Computed values

[SOGGA] K3AlF6 (space group R-3): ΔE (vs. Fm-3m phase) = -14.37 meV per atom